Calculated properties

r²SCAN+rVV10 predicts that Ra2SrCl6 (P-3m1) has a magnetic moment of 0.00 μB per formula unit.